First-principles data

## delta-bismuth triborate, V_Bi
r2SCAN with HSE06 band edges results
remark: further charges may be stable
N_unpaired (q = +2): 1
N_unpaired (q = +1): 2
N_unpaired (q = -2): 1
N_unpaired (q = -3): 0.00

## La3ZnAlS7 in P6_3, no. 173, Si_Al
r2SCAN with HSE06 band edges results
N_unpaired (q = +1): 0.00
N_unpaired (q = 0): 1
N_unpaired (q = -1): 0.00

## niobium trisulfide in P2_1/c, no. 14, F_S, site 4e at 0.13 0.07 0.92
r2SCAN+rVV10 with HSE06 band edges results
remark: further charges may be stable
N_unpaired (q = 0): 1
N_unpaired (q = -1): 0.00

## CuAsO4 in C2/m, no. 12, O_i
r2SCAN+rVV10 with HSE06 band edges results
N_unpaired (q = +1): 1
N_unpaired (q = 0): 0.00

## Ba4Ta2O9 in P63/m, O vacancy, site 6h at 0.47 0.05 0.25
r2SCAN with HSE06 band edges results
remark: From another starting structure this defect rearranged the whole cell, so a lower form exists, its energies are upper limits, and its levels may be wrong
N_unpaired (q = +2): 0.00
N_unpaired (q = +1): 1
N_unpaired (q = 0): 0.00
N_unpaired (q = -1): 1

## orthorhombic silver gallium sulfide, Ga_S, site 4a at 0.1 0.14 0.61
r2SCAN with HSE06 band edges results
remark: further charges may be stable
N_unpaired (q = +3): 0.00
N_unpaired (q = +1): 0.00
N_unpaired (q = 0): 1
N_unpaired (q = -1): 0.00

## zirconia in Pca2_1, no. 29, C_O, site 4a at 0.13 0.43 0.36
r2SCAN with HSE06 band edges results
remark: further charges may be stable
N_unpaired (q = +4): 0.00
N_unpaired (q = +3): 1
N_unpaired (q = +2): 0.00
N_unpaired (q = +1): 1
N_unpaired (q = -1): 1
N_unpaired (q = -2): 0.00

## CdSnAsP in I2_12_12_1, no. 24, Ni_Sn
r2SCAN+rVV10 with HSE06 band edges results
N_unpaired (q = 0): 2
N_unpaired (q = -1): 3

## Ga2AlN3 in Imm2, no. 44, C_N, site 4d at 0 0.16 0.76
r2SCAN with HSE06 band edges results
N_unpaired (q = +1): 2
N_unpaired (q = 0): 1
N_unpaired (q = -1): 0.00

## SrAgP in P6_3/mmc, no. 194, La_Sr
r2SCAN with HSE06 band edges results
N_unpaired (q = +1): 0.00
N_unpaired (q = 0): 1

## Mg4TiN4 in P-1, no. 2, V_Mg, site 2i at 0.24 0.98 0.09
r2SCAN with HSE06 band edges results
N_unpaired (q = +4): 0.00
N_unpaired (q = 0): 0.00
N_unpaired (q = -1): 1
N_unpaired (q = -2): 0.00

## alpha-calcium pentafluoroaluminate, F_i
r2SCAN with HSE06 band edges results
N_unpaired (q = +1): 0.00
N_unpaired (q = 0): 1
N_unpaired (q = -1): 0.00

## Li8N2Te in I41md, interstitial Te
r2SCAN with HSE06 band edges results
remark: further charges may be stable
N_unpaired (q = 0): 0.00
N_unpaired (q = -1): 1
N_unpaired (q = -2): 0.00

## In2Te2Se in Cc, no. 9, N_Se
r2SCAN+rVV10 with HSE06 band edges results
N_unpaired (q = +2): 1
N_unpaired (q = +1): 0.00
N_unpaired (q = 0): 1
N_unpaired (q = -1): 0.00

## CsCdAsSe3 in P21/c, N on Se's site, site 4e at 0.34 0.65 0.63
r2SCAN+rVV10 with HSE06 band edges results
N_unpaired (q = +1): 0.00
N_unpaired (q = 0): 1
N_unpaired (q = -1): 0.00

## Y3O4Br in Cmcm, no. 63, Se_Br
r2SCAN with HSE06 band edges results
N_unpaired (q = +1): 2
N_unpaired (q = 0): 1
N_unpaired (q = -1): 0.00